Calculations on Tl4Y3NpSe8 (R-3m, rhombohedral) with r²SCAN+rVV10 yield an average Tl Bader charge of 0.57 e, an average Y Bader charge of 1.95 e, an average Np Bader charge of 1.78 e and an average Se Bader charge of -1.24 e. With r²SCAN with HSE06 band edges, we obtain for an antimony dopant on a tellurium site in Y6TeO12 (R-3, rhombohedral) (remark: further charges may be stable) a (−/0) CTL above the VBM of 1.08 eV and a (−/0) CTL below the CBM of 3.67 eV. Calculations on NaSm3SiS7 (P63, hexagonal) with DFT (r2SCAN) (remark: signs depend on the cell's orientation) yield a piezoelectric stress coefficient e14 of -0.13 C/m2, a piezoelectric stress coefficient e15 of -0.24 C/m2, a piezoelectric stress coefficient e31 of -0.38 C/m2 and a piezoelectric stress coefficient e33 of 1.15 C/m2. Calculations on CsYCdSe3 (Cmcm, orthorhombic) with r²SCAN+rVV10 yield a centroid of the occupied Se 4p PDOS (E_VBM = 0) of -1.62 eV. With a photodiode's simulation (drift-diffusion, with HSE06's gap and AMSET on r²SCAN's bands), we obtain for Na2ThBr6 (Pnnm, orthorhombic) a quantum efficiency under 248 nm illumination of 0.00 %. With r²SCAN+rVV10 shifted to the HSE06 gap, we obtain for RbAgPuS3 (Cmcm, orthorhombic) a n∞ of 2.59, a high-frequency dielectric constant of 6.71, an index of refraction at 589 nm of 3.47, a long-wavelength birefringence of 0.570, a birefringence at 589 nm of 1.936 and a lowest photon energy with direct absorption coefficient α_dir ≥ 1 μm⁻¹ of 1.67 eV. Calculations on AcInO3 (Imma) with DFT (r2SCAN) yield a magnetic moment per atom of 0.0 μB per atom. With hybrid DFT (HSE06), we obtain for BaScS2F (P4/mmm, tetragonal) a high-frequency dielectric constant of 5.00, a refractive index of 2.24, a birefringence δ of 0.350, a normal-incidence reflectance below the band gap of 0.146 and an αel of 14.8 Å³ per formula unit. Calculations on V4CP2 (P-62m, hexagonal) with DFT (r2SCAN) yield a bulk modulus of 221 GPa. With DFT (r2SCAN), we obtain for Sc5Ir2Bi (I4/mcm, tetragonal) a cell volume per atom of 22 Å³/atom. Calculations on a slab model of the (10-10) surface of LaRuZn (roughly 12 angstroms thick, using the ordered phase's crystallographic axes, outermost lanthanum atoms replaced by yttrium) with DFT (r2SCAN) yield a D(E) averaged from about 0.2 eV below to about 0.2 eV above EF of 0.625 states/eV per atom. Calculations on LaPtSi3 (Fmm2) with hybrid DFT (HSE06) yield a calculated Eg of 0.0 eV.